Formula & Symmetry & Method & Result \\
\hline
Ba3CaGe2O8 & P-3m1 & r2SCAN shifted to the HSE06 gap & static index of refraction (electronic only) 1.81; electronic part of the relative permittivity (ε$_{el}$) 3.29; real part of the complex refractive index at 589 nm 1.84; long-wavelength birefringence 0.059; double refraction for 589 nm light 0.062; Abbe no. 47 \\
hexagonal SnMgBa & P6$_3$/mmc & r2SCAN shifted to the HSE06 gap & static index of refraction (electronic only) 4.29; electronic part of the relative permittivity (ε$_{el}$) 18.4; real part of the complex refractive index at 589 nm 2.74; long-wavelength birefringence 0.184; double refraction for 589 nm light 0.948; direct absorption onset at α = 1 μm⁻¹ 0.57 eV \\
trigonal HfUBaS$_6$ & P$\bar{3}$1c & r2SCAN+rVV10 shifted to the HSE06 gap & static index of refraction (electronic only) 2.49; electronic part of the relative permittivity (ε$_{el}$) 6.22; real part of the complex refractive index at 589 nm 2.77; long-wavelength birefringence 0.182; double refraction for 589 nm light 0.265; direct absorption onset at α = 1 μm⁻¹ 2.47 eV \\
Cu2HfBr6 & R-3 & r2SCAN+rVV10 shifted to the HSE06 gap & static index of refraction (electronic only) 2.16; electronic part of the relative permittivity (ε$_{el}$) 4.66; real part of the complex refractive index at 589 nm 2.28; long-wavelength birefringence 0.099; double refraction for 589 nm light 0.121; Abbe no. 11 \\